DFT results

- Y$_5$PdTe$_4$ [R$\bar{3}$m], compare: mixture: DFT (LDA) theoretical E$_g$ (LDA) 0.00 eV
- Sr2LuSbO6 [Fm-3m], compare: structure: DFT (LDA) theoretical E$_g$ (LDA) 3.85 eV
- Sr2Ac6O11 [R-3m], compare: mixture: DFT (LDA) theoretical E$_g$ (LDA) 3.28 eV
- 2H-lanthanum(II) bromide, compare: mixture: DFT (LDA) theoretical E$_g$ (LDA) 0.15 eV
- ditellurium iodide (Te$_2$I) [P4/nmm], compare: structure: DFT (LDA) theoretical E$_g$ (LDA) 0.00 eV; vs expt.: Te2I (phase not stated): band gap 0.69 eV (single crystal, thermal gap from conductivity, electrical conductivity vs temperature)
- α-sodium hexafluoroarsenate(V), compare: elements: DFT (LDA) theoretical E$_g$ (LDA) 5.65 eV
- KLi$_6$AsSe$_2$ [R$\bar{3}$m], compare: mixture: DFT (LDA) theoretical E$_g$ (LDA) 1.96 eV